Simulation summary

K6TiF12 (R-3) | DFT-r2SCAN | net magnetization 0.11 μ_B/atom
B<sub>2</sub>GeMnO<sub>6</sub> (R-3, rhombohedral), (10-14) slab, O-terminated, with O and B beneath | r2SCAN+U | outward relaxation of surface O atoms relative to the slab center -0.11 Å
Br<sub>8</sub>MnTl<sub>6</sub> (Fm-3m, cubic) | r2SCAN+U+rVV10 | Mn spin moment magnitude (with SOC) 4.59 Bohr magnetons
AlIn<sub>2</sub>Y<sub>3</sub> (Cmmm, orthorhombic) | DFT-r2SCAN | Al NQCC (absolute value) 1.12 MHz | highest zero-field quadrupole resonance frequency of the Al nuclei 0.331 MHz
AlLa<sub>3</sub>MgS<sub>7</sub> (P6<sub>3</sub>, hexagonal), fluorine incorporated on the sulfur sublattice, Wyckoff position 6c at (0.1, 0.58, 0.27), growth conditions giving the defect its lowest formation energy | r2SCAN with HSE06 band edges (remark: further charges may be stable) | ΔE<sub>f</sub>(q = +1) with the Fermi energy at the VBM -1.48 eV | ΔE<sub>f</sub>(q = -1) with the Fermi energy at the VBM 4.57 eV
Cd<sub>7</sub>S<sub>2</sub>Se<sub>2</sub>Te<sub>3</sub> (R3m, rhombohedral) | r2SCAN+SOC (remark: doubtful: it includes the strain energy of another functional's geometry) | ΔE<sub>f</sub> -0.66 eV per atom
Co<sub>4</sub>Fe (I4/m, tetragonal) | PBEsol+DMFT at 600 K with a fixed double counting | proportion of states on the magnetic ions at the poorer edge of the DMFT band gap, defined as 0 if the gap is absent or set by a broad band 0.00 %
LaO<sub>6</sub>SbZr (P312, trigonal) | DFT-HSE06 | theoretical band gap 5.08 eV
4H-SiC covered by a-Hf<sub>0.9</sub>Er<sub>0.1</sub>O<sub>1.95</sub> | DFT-r2SCAN (remark: a learned potential made the glass) | insulator mass density ρ 9.007 g/cm3 | ion-clamped dielectric constant of the insulator 4.079
YOF (P21/c), interstitial H | r2SCAN with HSE06 band edges | (+/-) transition level above the valence band 3.77 eV | (+/-) transition level below the conduction band 2.89 eV
O<sub>4</sub>Y<sub>2</sub> (C2/m, monoclinic) | derived from r2SCAN and from diffusion Monte Carlo on cohesion (with LDA's fixed nodes) | cohesive energy density (CED) from diffusion quantum Monte Carlo 0.503 eV/Å³
Co<sub>2</sub>IrTi (P4/mmm, tetragonal) | DFT-r2SCAN | ΔE<sub>f</sub> -0.34 eV per atom
Cu<sub>5</sub>GaNi<sub>6</sub> (Immm, orthorhombic) | DFT-r2SCAN | per-atom electron population of the occupied Ni(3d) states 8.9 | normalized first moment of the occupied Ni 3d projected density of states about E<sub>F</sub> -1.50 eV | per-atom electron population of the occupied Cu(3d) states 9.7 | normalized first moment of the occupied Cu 3d projected density of states about E<sub>F</sub> -2.93 eV | per-atom electron population of the occupied Ga(4s) states 1.3 | normalized first moment of the occupied Ga 4s projected density of states about E<sub>F</sub> -7.56 eV
Mg2NiO3 (P-3m1) | r2SCAN+U | m<sub>e</sub>* in the ab plane 2.2 m₀ | m<sub>e</sub>*[001] 2.9 m₀
Pb<sub>2</sub>SiO<sub>4</sub> (lead orthosilicate) (P-1, triclinic), free carriers (electrons) | HSE06 with spin–orbit coupling | thermopower S with 1e+18 carriers/cm³ at 600 K -676 uV/K | thermopower S with 1e+19 carriers/cm³ at 600 K -478 uV/K | thermopower S with 1e+20 carriers/cm³ at 600 K -284 uV/K | thermopower S with 1e+21 carriers/cm³ at 600 K -103 uV/K
C<sub>4</sub>H<sub>12</sub>Si (Pnma, orthorhombic), at p = 4 GPa | DD-r2SCANH | theoretical lowest direct band-gap energy E<sub>dir</sub> 9.855 eV
AlBiCa<sub>2</sub>O<sub>6</sub> (P2<sub>1</sub>/c, monoclinic) | DFT-r2SCAN | bulk/shear modulus ratio 1.84 | longitudinal sound velocity v<sub>L</sub> 6.88 km s⁻¹ | speed of sound (transverse waves) 3.86 km s⁻¹ | mean acoustic wave velocity 4.30 km s⁻¹ | Debye characteristic temperature 563 K | κ<sub>ph</sub>,min 1.6 W/m-K
GeSi<sub>3</sub> (P-4m2, tetragonal), +0.75% (001) biaxial strain | Tersoff (force field) | E<sub>strained</sub> − E<sub>unstrained</sub> 1.044 meV atom⁻¹ | mean in-plane normal stress in the tension-positive convention 1.080 GPa
K3VO3S (P21/m), F on S's site | r2SCAN with HSE06 band edges | full width at half maximum of the emission band at 300 K for hole capture at charge 0 0.76 eV
ZnMo2O7 (P21), interstitial H | r2SCAN with HSE06 band edges | no. of unpaired e⁻ (charge +1) 0.00 | no. of unpaired e⁻ (charge 0) 1
BaPbTe<sub>2</sub> (R-3m, rhombohedral) | DFT-r2SCAN | conduction-band effective mass 0.24 m₀
Sr2ZnSbAs (Cmc21) | r2SCAN+rVV10 | incompressibility 40 GPa
stannite copper magnesium tin sulfide, aluminum incorporated on the tin sublattice, defect formation energy minimized over growth conditions | r2SCAN with HSE06 band edges | ΔE<sub>f</sub>(q = 0) with the Fermi energy at the VBM 1.01 eV | ΔE<sub>f</sub>(q = -1) with the Fermi energy at the VBM 1.12 eV
S<sub>3</sub>SeZr<sub>2</sub> (C2/m, monoclinic), interstitial zirconium | r2SCAN+rVV10 with HSE06 band edges (remark: further charges may be stable) | (4+/3+) transition level above the valence band 1.07 eV | (4+/3+) transition level below the conduction band 0.27 eV | (3+/2+) triple donor level above the valence band 1.10 eV | (3+/2+) triple donor level below the conduction band 0.24 eV | (2+/+) double donor level above the valence band 1.29 eV | (2+/+) double donor level below the conduction band 0.05 eV